Q: What does r2SCAN+rVV10 with HSE06 band edges give for C2/c NdNbO4(22-1) contacted by Fm-3m Ag(111), lattice match 3 (remark: this method failed a lab check: a barrier's change between two metals on one substrate; 4f levels left out)?
A: The Schottky barrier height for electrons is 1.45 eV and the Schottky barrier height for holes is 3.74 eV.

Task: estimate the r2SCAN+rVV10 shifted to the HSE06 gap result for CuTe2Cl [P2_1/c, monoclinic].
Answer: computed absorption edge offset above E_g 0.41 eV, direct absorption onset at α = 10 μm⁻¹ 1.73 eV, direct optical absorption coefficient α at λ = 589 nm 21 per μm and limiting efficiency of a 0.5-micrometre-thick solar cell based on the direct absorption spectrum 21.0 %

Q: What does r2SCAN give for ordered MnAs0.5P0.5 [Pmmn, orthorhombic]?
A: The abs(C_Q) for As is 15.0 MHz, the As NQR frequency ν_NQR (highest line) is 7.66 MHz, the principal component of the electric field gradient at the phosphorus site is 1.51 ×10²¹ V/m² and the η_Q(P) is 0.92.

Task: estimate the r2SCAN with HSE06 band edges result for the Cd vacancy (V_Cd) in ordered Mg0.25Cd0.75O [P-43m, cubic].
Answer: unpaired-spin count for q = +3 1, unpaired-spin count for q = +2 2, unpaired-spin count for q = +1 1, unpaired-spin count for q = 0 0.00, unpaired-spin count for q = -1 1 and unpaired-spin count for q = -2 0.00